Computed values

## SrMn2As2 [P-3m1, no. 164]
revPBE+D3 results
volume of the conventional unit cell: 106.6 Å³
number of formula units Z: 1

## Rb2Cr3Te2S2 [Fmm2]
r²SCAN+rVV10 results
cell volume (Z = 4): 996.1 Å³

## CaRuSi [P4/nmm, no. 129]
DFT (r2SCAN) results
unit cell volume (Z = 2): 120.1 Å³

## α-cesium lead iodide
LAK results
cell volume: 263.8 Å³
number of formula units Z: 1
volume per atom: 52.76 Å³

## diamond cubic tin
DFT (LDA) results
cell volume V: 274.6 Å³
number of atoms in the cell: 8
volume per atom: 34.32 Å³

## LuScSe2O6F2 [Pm, no. 6]
DFT-PBEsol results
unit cell volume (12 atoms): 180.1 Å³

## Co6Pd3C [P6_3/mmc, no. 194]
DFT (r2SCAN) results
unit-cell volume (Z = 2): 243.2 Å³

## YLaTaNbO8 [P2, no. 3]
MACE-MPA-0 (machine-learned potential) results
conventional cell volume: 160.9 Å³
number of atoms in the cell: 12